First-principles data

When lithium holmium tetraphosphate (space group No. 15) (T = 300 K) is calculated with DFT-r2SCAN, the third- to second-order force ratio F_3/F_2 in percent at classical thermal displacements is 13, the percentage contribution of four-phonon processes to the scattering of heat-carrying phonons is 13 and the percentage contribution of tunneling to thermal conductivity is 12.
We ran DFT-r2SCAN on ZrPdPt4 (space group No. 12) and found that its reflectivity for light of wavelength 450 nm is 52 %, its reflectivity for light of wavelength 550 nm is 57 %, its reflectivity for light of wavelength 633 nm is 62 % and its reflectivity for light of wavelength 650 nm is 63 %.
When a film of P-6c2 BaTiSi3O9(11-20) on Ibam SiSe2(100) is calculated with r²SCAN+rVV10, the work of separation per unit area is 0.269 J m⁻², the minimum interfacial distance is 2.77 Å and the interfacial dipole shift is 0.499 eV.
When KLi2AcAs2 (space group P-3m1) is calculated with DFT-HSE06, the theoretical bandgap energy is 1.6 eV.
We ran DFT-PBEsol on CdZn3Te4 (space group No. 160) (+4.5% axial strain along [11-20] at fixed cross-section) and found that its lowest zone-centre optic mode frequency (negative when imaginary) is 29.07 cm⁻¹.
When BaCo2GeAs (space group No. 107) is calculated with DFT-r2SCAN, the (ρλ)_max (worst transport axis) is 76.5 ×10⁻¹⁶ Ω m².
We ran DFT-HSE06 on tetragonal spinel copper manganite and found that its theoretical minimum direct energy gap is 1.23 eV.
We ran DFT-r2SCAN on Cs2B6H6 (space group Fm-3m) and found that its highest phonon frequency ω_max is 2550 cm⁻¹, its average phonon frequency is 845 cm⁻¹, its Debye temperature from the first moment of the phonon density of states is 1622 K, its largest frequency gap in the phonon band structure is 1426 cm⁻¹, its zero-point energy is 157.2 meV per atom and its c_V(298 K) is 0.492 J/(g K).
When O-site F in Ca5Ge3O11 (space group No. 2) (site multiplicity 2, Wyckoff letter i, coordinates 0.29, 0.99, 0.1) is calculated with DFT-HSE06, the (+/-) transition level above the valence band is 3.83 eV and the (+/-) transition level below the conduction band is 1.36 eV.
We ran DFT-r2SCAN on SrRhGe2 (space group No. 63) and found that its zz component of the Sr electric-field-gradient tensor in its principal axis system is 1.95 ×10²¹ V/m², its (V_xx − V_yy)/V_zz at the Sr site is 0.14, its magnitude of C_Q(Sr) is 14.4 MHz, its max. NQR freq. (Sr) is 2.39 MHz, its zz component of the Rh electric-field-gradient tensor in its principal axis system is 3.22 ×10²¹ V/m² and its (V_xx − V_yy)/V_zz at the Rh site is 0.80.
When Cs3Ba(PO4)2 (space group No. 12) is calculated with DFT-r2SCAN, the effective hole mass 4° away from the [101] direction is 2.6 mₑ, the effective hole mass 12° away from the [10−1] direction is 23 mₑ and the effective hole mass parallel to b is 37 mₑ.
When ZrGaSi2 (space group No. 139) is calculated with DFT-r2SCAN, the ΔH_f is -0.2 eV atom⁻¹.
When Rh7Au (space group No. 225) is calculated with GFN1-xTB (tight binding) (remark: without LO-TO splitting), the top zone-centre optical mode is 210 cm⁻¹.
When Na2Zn(SeO4)2·2H2O (space group No. 2) (T = 300 K) is calculated with DFT-r2SCAN, the lattice heat conductivity is 1.6 W/mK, the isotopically pure lattice thermal conductivity is 1.7 W/mK, the lattice thermal conductivity κ_L for 100 nm grains is 1.5 W/mK, the lattice thermal diffusivity (D_lat) is 0.66 mm²/s and the volumetric specific heat at constant volume is 2.50 MJ/(m³ K).
When Na5TlS4 (space group No. 11) is calculated with DFT-r2SCAN, the m* of holes at 2° from the normal to (100) is 0.46 mₑ, the hole effective mass at 2 degrees from the crystallographic c direction is 2.8 mₑ and the effective hole mass parallel to b is 2.8 mₑ.
We ran DFT-r2SCAN on dimolybdenum carbide (space group No. 60) (T = 600 K) (remark: metallic, and in good metals electrons carry most of the heat; by r2SCAN, their part is 22 W/(m K) at 300 K; the lattice part leaves out scattering by electrons, so may be too high) and found that its κ_ph ∥ a is 10 W/mK, its κ_lat (b axis) is 11 W/mK and its c-axis lattice thermal conductivity is 12 W/mK.